Calculated properties

Pd2Rh2Nb [Cmcm, No. 63] by DFT (r2SCAN) -> distance to the convex hull 54 meV atom⁻¹, atomization energy per atom 5.51 eV atom⁻¹, DOS at the Fermi level 0.73 per eV per atom, γ_band 8.65 mJ/(mol K²), volumetric mass density 11.46 g/cc